Cs2Tl4Se3 in #2; r²SCAN+rVV10; total magnetic moment: 0.00 μB/formula unit
Pd2AgBi in Fm-3m; r²SCAN+rVV10; net moment per formula unit: 0.00 μB
Ir12FeCo2 in #87; MS0 (remark: another spin order may be lower); net magnetic moment per f.u.: 7.64 Bohr magnetons
Sc2ZnGa in #63; r²SCAN; net magnetic moment per f.u.: 0.00 Bohr magnetons
ThMn2Al2 in #139; r²SCAN; magnetic moment: 0.00 μB per formula unit
Ca3SnO in #194; HSE06; magnetic moment per formula unit: 0.00 μB
Rb2EuGaSi4O12 in C2/c; r²SCAN; total magnetic moment: 6.0 μB per formula unit
Li5Ni2Fe5O12 in #5; r²SCAN (remark: other calculations of this phase find no net moment); total spin moment: 9.00 μB per formula unit
beta-GaSe in #194; HSE06+D3; total spin moment: 0.00 μB/formula unit
RhNi3Cu3 in #8; r²SCAN (remark: another spin order may be lower); magnetic moment per formula unit: 2.67 μB
PtTe2 in #166; r²SCAN+rVV10; net moment per formula unit: 0.00 μB
Li2CuAl4Si2 in I4/mmm; r²SCAN; magnetic moment per formula unit: 0.00 μB
Fe5Co2Ni3 in P4/mmm; LDA (remark: another spin order may be lower); net moment per formula unit: 17.82 μB
CsCdScSe3 in #63; r²SCAN+rVV10; magnetic moment: 0.00 μB per formula unit
Ba2MnMoO6 in #123; HSE06 (remark: another spin order may be lower); net magnetic moment per f.u.: 4.33 Bohr magnetons
CaUIr2Ge6 in #99; PBE; magnetic moment per formula unit: 0.00 μB